{"formula": "NiMnSi", "sg": "Pnma", "xc": "the RPA on formation and cohesion (on r²SCAN's orbitals)", "remark": "from α-Mn", "RPA formation energy [eV atom⁻¹]": -0.429}
{"formula": "ScAlO3", "sg": "Cmcm", "xc": "the RPA on formation and cohesion (on r²SCAN's orbitals)", "RPA formation energy [eV atom⁻¹]": -3.56, "RPA atomization energy per atom [eV atom⁻¹]": 6.46}
{"formula": "Fe3CoGa", "sg": "Cm", "xc": "the RPA on formation and cohesion (on r²SCAN's orbitals)", "remark": "from ferromagnetic hcp Co", "RPA formation energy [eV atom⁻¹]": -0.105}